Computed values

* HfNbGaC (P-6m2): DFT (r2SCAN) volume of the conventional unit cell 121.5 Å³, number of atoms in the cell 8
* Co<sub>5</sub>Se<sub>4</sub>I<sub>2</sub> (P-4m2): r2SCAN+rVV10 volume of the conventional unit cell 254.1 Å³, number of formula units Z 1
* β-SbO2 (C2/c): r2SCAN+D3 volume of the conventional unit cell 304.3 Å³, number of atoms in the cell 24
* Mg5Cd4Bi6 (C2/m): DFT (r2SCAN) volume of the conventional unit cell (30 atoms) 895.8 Å³
* SrZn<sub>2</sub>Al (Pnma): DFT (r2SCAN) volume of the conventional unit cell 356.6 Å³, number of formula units Z 4
* ScGaN2 (P3m1): revTPSS volume of the conventional unit cell 52.35 Å³, number of atoms in the cell 4
* Ca<sub>4</sub>MgZnO<sub>6</sub> (C2/m): BEEF-vdW volume of the conventional unit cell 307.6 Å³, number of formula units Z 2
* NbIr3AlSi (I4/mmm): DFT (PBEsol) volume of the conventional unit cell (Z = 4) 333.2 Å³
* K<sub>2</sub>Au (Fd-3m): DFT (PBE) volume of the conventional unit cell (48 atoms) 2470 Å³
* GaBi (P4/nmm): DFT (LDA) volume of the conventional unit cell (4 atoms) 103.1 Å³
* SrNiCuSi (P6<sub>3</sub>mc): WC volume of the conventional unit cell (Z = 2) 148.1 Å³
* Mo<sub>3</sub>Ni (Pm-3n): hybrid DFT (HSE06) volume of the conventional unit cell (Z = 2) 112.9 Å³
* Nb<sub>3</sub>C<sub>2</sub>S<sub>2</sub> (R-3m): DFT (r2SCAN) volume of the conventional unit cell (hexagonal axes) 317.3 Å³, number of atoms in the cell 21
* NaCuPd<sub>2</sub>O<sub>6</sub> (Cmmm): DFT (r2SCAN) volume of the conventional unit cell 218.0 Å³, number of formula units Z 2
* BaSrTiRuO<sub>6</sub> (P4mm): MACE-MPA-0 (machine-learned potential) volume of the conventional unit cell (Z = 1) 129.0 Å³, volume per atom 12.90 Å³
* ordered CaCuSb<sub>0.75</sub>As<sub>0.25</sub> (I4mm): DFT (LDA) volume of the conventional unit cell (24 atoms) 493.0 Å³
* stannite Cu2CdSnSe4 (I-42m): r2SCAN+rVV10 volume of the conventional unit cell 386.9 Å³, number of atoms in the cell 16, volume per atom 24.18 Å³
* Ti2MoN3 (Immm): DFT (PBEsol) volume of the conventional unit cell (Z = 2) 113.5 Å³, volume per atom 9.460 Å³
* GaAlAsP (P3m1): DFT (LDA) volume of the conventional unit cell 84.10 Å³, number of formula units Z 1
* NaF (P6<sub>3</sub>/mmc): PET-OMat-S+D3(BJ) (machine-learned potential) volume of the conventional unit cell (Z = 2) 60.03 Å³
* Ta<sub>3</sub>Co<sub>4</sub>Cu (Pmmm): MACE-MPA-0 (machine-learned potential) volume of the conventional unit cell 106.5 Å³, number of atoms in the cell 8
* V<sub>3</sub>Ni<sub>3</sub>BeSi<sub>2</sub> (P-62m): DFT (r2SCAN) volume of the conventional unit cell 104.4 Å³, number of formula units Z 1
* CrB-type HfPt: DFT (PBE) volume of the conventional unit cell (8 atoms) 151.9 Å³
* AuGaTe2 (P1): DFT (r2SCAN) (remark: doubtful: it relaxed to a cell whose proportions differ from the given one's by over 8%) volume of the conventional unit cell 249.0 Å³, number of atoms in the cell 8, volume per atom 31.12 Å³